{"compound": "FeSc2RuTe6", "space_group": "Pm", "method": "r²SCAN+rVV10", "volume [Å^3/atom]": 25}
{"compound": "triclinic Al1 In1 Mg1 S1 Se3", "space_group": "P1", "method": "HSE", "remark": "doubtful: it includes the strain energy of another functional's geometry", "formation energy referenced to the I-4 phases of MgInAlSe₄ and MgInAlS₄ [meV/atom]": 2.511}
{"compound": "KBiMgF6", "space_group": "P-31c", "method": "r²SCAN shifted to the HSE06 gap+SOC", "n⊥c (λ = 589 nm)": 1.56, "refractive index at 589 nm for light polarized along c": 1.51}
{"compound": "tetragonal Au9 Mg1 Mn2", "space_group": "P4/mmm", "method": "r²SCAN+SOC", "MAE/V [MJ/m³]": 0.037, "E_MAE [meV per magnetic atom]": 0.024}
{"compound": "melt-quenched amorphous indium zinc oxide (In₀.₈Zn₀.₂O₁.₄)", "method": "r²SCAN+rVV10", "remark": "a learned potential made the glass", "harmonic vibrational heat capacity per unit mass at 100 K [J/(g K)]": 0.173, "harmonic vibrational heat capacity per unit mass at 150 K [J/(g K)]": 0.250, "harmonic vibrational heat capacity per unit mass at 200 K [J/(g K)]": 0.307, "harmonic vibrational heat capacity per unit mass at 250 K [J/(g K)]": 0.348, "harmonic vibrational heat capacity per unit mass at 300 K [J/(g K)]": 0.377, "harmonic vibrational heat capacity per unit mass at 400 K [J/(g K)]": 0.412}
{"compound": "WNi2Pt6", "space_group": "C2/m", "method": "r²SCAN", "DOS at the Fermi level [per eV per atom]": 0.82}
{"compound": "Fm-3m ScS(100) on Fm-3m La(100)", "method": "r²SCAN+rVV10", "work of separation [J/m2]": 1.62, "shortest film–substrate distance [Å]": 2.89, "contact potential difference V_CPD [eV]": -0.0733}
{"compound": "antifluorite Li₂O", "system": "vanadium-on-lithium substitution, at the chemical potential limit most favorable to the defect", "method": "r²SCAN with HSE06 band edges", "formation energy with the Fermi level at midgap [eV]": 2.34}
{"compound": "tetragonal Pt1 Ti5 Zn2", "space_group": "I4/mmm", "method": "r²SCAN", "mean atoms-in-molecules (AIM) basin volume for Ti [Å3]": 12.4, "mean atoms-in-molecules (AIM) basin volume for Pt [Å3]": 27.6, "mean atoms-in-molecules (AIM) basin volume for Zn [Å3]": 18.2}
{"compound": "NbV2Ga3", "space_group": "Cmmm", "method": "r²SCAN", "plasma frequency [eV]": 3.64, "rms Fermi velocity ⟨v_F²⟩^(1/2) [×10⁵ m/s]": 4.10, "interconnect figure of merit ρλ [×10⁻¹⁶ Ω m²]": 16.6, "minimum plasma frequency [eV]": 3.13, "highest plasma frequency ωp in any direction [eV]": 3.96, "product of resistivity and electron mean free path along the most favourable axis [×10⁻¹⁶ Ω m²]": 14.0}
{"compound": "tetragonal N2 Ni1 Y2", "space_group": "I4/mmm", "method": "r²SCAN", "electric field gradient Vzz at Y [×10²¹ V/m²]": 8.21, "Y-site field-gradient asymmetry parameter": 0.00, "electric field gradient Vzz at Ni [×10²¹ V/m²]": -5.93, "Ni-site field-gradient asymmetry parameter": 0.00, "modulus of the nickel nuclear quadrupole coupling e²Qq/h [MHz]": 23.2, "position of the highest-frequency peak in the nickel NQR spectrum [MHz]": 11.6}
{"compound": "amorphous Ge49Te28Se23", "method": "r²SCAN+rVV10", "remark": "a learned potential made the glass; its conductivities tend to be high", "Cahill-Watson-Pohl minimum thermal conductivity at T = 300 K [W/(m·K)]": 0.33, "Cahill-Pohl minimum thermal conductivity at high temperature [W/(m·K)]": 0.33, "longitudinal sound velocity [km s⁻¹]": 2.68, "shear wave velocity [km s⁻¹]": 1.48}
{"compound": "rhombohedral La1 Lu1 O3", "space_group": "R-3", "method": "r²SCAN", "valence-band separation Ev1 − Ev2 [eV]": 0.16}
{"compound": "Zr3Ag", "space_group": "Imm2", "method": "r²SCAN", "unscreened free-carrier plasma energy ħω_p [eV]": 3.02, "minimum unscreened plasma energy over polarizations [eV]": 2.89, "lowest plasmon energy [eV]": 14.33, "plasmonic figure of merit −ε′/ε″ at 633 nm": 0.20, "solar-weighted absorptance of an optically thick sample [%]": 37, "VLT (10 nm film) [%]": 21}
{"compound": "hexagonal Cl6 Nb1 O4 Pr3", "space_group": "P6₃/m", "method": "r²SCAN", "Cl 3p electron count per atom (filled states)": 5.4, "occupied Cl 3p band centre relative to the VBM [eV]": -1.44}
{"compound": "orthorhombic In1 N4 P1 Zn2", "space_group": "Pmn2₁", "system": "(010) slab, Zn₂N₂-terminated, with N beneath", "method": "r²SCAN", "E − E_VBM of occupied surface states [eV]": 0.29, "mean tensile surface stress (τ11 + τ22)/2 [N/m]": -0.5}
{"compound": "cubic Mn1 Rh2 Si1", "space_group": "Fm-3m", "method": "HSE", "net magnetic moment μ [μB per atom]": 1.3}
{"compound": "rhombohedral O9 Sr3 Y4", "space_group": "R3", "method": "GGA-PBEsol", "remark": "doubtful", "hole effective mass mh* harmonically averaged over directions [m₀]": 1.721}
{"compound": "tetragonal As2 U1", "space_group": "P4/nmm", "method": "r²SCAN", "cohesive energy [eV per atom]": 4.62}
{"compound": "cubic In3 Sr1", "space_group": "Pm-3m", "method": "WC", "volume [Å^3/atom]": 27}
{"compound": "yttrium dihydride (110) on a strontium titanate (100) substrate", "method": "r²SCAN+rVV10 with HSE06 band edges", "remark": "this method failed a lab check: a barrier's change between two metals on one substrate", "n-type barrier height [eV]": 0.131, "p-type barrier height [eV]": 3.20}
{"compound": "rhombohedral Ba2 O6 Pr1 Sb1", "space_group": "R-3", "system": "evaluated at temperature T = 300 K", "method": "r²SCAN", "50% thermal conductivity accumulation frequency at 100 nm grain size [cm⁻¹]": 132, "90% thermal conductivity accumulation frequency at 100 nm grain size [cm⁻¹]": 409}
{"compound": "orthorhombic Br1 H4 I1 Li2 O2", "space_group": "Pmm2", "system": "-1% uniaxial strain parallel to [001]", "method": "evGW@r²SCAN", "calculated bandgap energy [eV]": 7.3}
{"compound": "orthorhombic As1 S1", "space_group": "P2₁2₁2₁", "method": "r²SCAN+rVV10", "mean Bader charge on arsenic atoms [e]": 0.60, "mean Bader charge on sulfur atoms [e]": -0.60}